Simulation summary

Formula, Space group, Method, Result
Li2Mn3GeO8, C2/m, r2SCAN+U, formation energy relative to the convex hull 3 meV atom⁻¹; density ρ 4.45 g cm⁻³
LaBS3, Pna21, DFT-r2SCAN, formation energy relative to the convex hull 0.0 meV atom⁻¹; cohesive energy 5.35 eV per atom; density ρ 3.84 g cm⁻³
Y4AgBiS8, R3m, r2SCAN+rVV10, formation energy relative to the convex hull 63 meV atom⁻¹; cohesive energy 5.17 eV per atom; density ρ 4.24 g cm⁻³; E_form (SOC) -1.742 eV per atom
Cs6ZnS4, P63mc, r2SCAN+rVV10, formation energy relative to the convex hull 3 meV atom⁻¹; cohesive energy 2.98 eV per atom; density ρ 4.17 g cm⁻³
Cd2ZnPuO6, R3, DFT-r2SCAN, formation energy relative to the convex hull 53 meV atom⁻¹; cohesive energy 4.24 eV per atom; density ρ 8.26 g cm⁻³; E_form (SOC) -1.901 eV per atom
Ag2Zr(SeO3)2F2, Cmce, DFT-r2SCAN, formation energy relative to the convex hull 0.0 meV atom⁻¹; cohesive energy 4.38 eV per atom; density ρ 5.43 g cm⁻³
KInPu2Cl8, P2/m, r2SCAN+U, formation energy relative to the convex hull 69 meV atom⁻¹; density ρ 3.79 g cm⁻³
Cs2KAt3, P-3m1, r2SCAN+rVV10, formation energy relative to the convex hull 33 meV atom⁻¹; density ρ 4.69 g cm⁻³; E_form (SOC) -1.429 eV per atom
HgIn2PaBr6, C2, r2SCAN+rVV10, formation energy relative to the convex hull 36 meV atom⁻¹; cohesive energy 3.30 eV per atom; density ρ 5.85 g cm⁻³; E_form (SOC) -1.114 eV per atom
ordered Hg0.5Zn0.5Te, R3m, r2SCAN+rVV10, formation energy relative to the convex hull 22 meV atom⁻¹; cohesive energy 2.18 eV per atom; density ρ 6.91 g cm⁻³; E_form (SOC) -0.332 eV per atom
Li2CdNpF8, I-4, DFT-r2SCAN, formation energy relative to the convex hull 8 meV atom⁻¹; cohesive energy 4.66 eV per atom; density ρ 5.84 g cm⁻³; E_form (SOC) -3.355 eV per atom
Cs2Bi2SnS6, C2/m, r2SCAN+rVV10, formation energy relative to the convex hull 19 meV atom⁻¹; cohesive energy 3.43 eV per atom; density ρ 4.88 g cm⁻³; E_form (SOC) -0.764 eV per atom
Ca3GeBr8, R-3m, r2SCAN+rVV10, formation energy relative to the convex hull 5 meV atom⁻¹; cohesive energy 3.74 eV per atom; density ρ 3.66 g cm⁻³
C20H22O6, C2, r2SCAN+rVV10, formation energy relative to the convex hull 214 meV atom⁻¹; cohesive energy 4.89 eV per atom; density ρ 1.48 g cm⁻³
CaSc2S4, Pnma, DFT-r2SCAN, formation energy relative to the convex hull 0.0 meV atom⁻¹; cohesive energy 5.41 eV per atom; density ρ 2.95 g cm⁻³
Ra2FeWO6, I4/mmm, r2SCAN+U, formation energy relative to the convex hull 0.0 meV atom⁻¹; density ρ 9.17 g cm⁻³